Calculated properties

formula & space group & theory & E$_f$ [eV per atom] \\
\hline
Cs$_2$F$_6$NaSb & Fm$\bar{3}$m & r2SCAN & -2.8 \\
zinc iodate & P2$_1$ & r2SCAN & -0.6 \\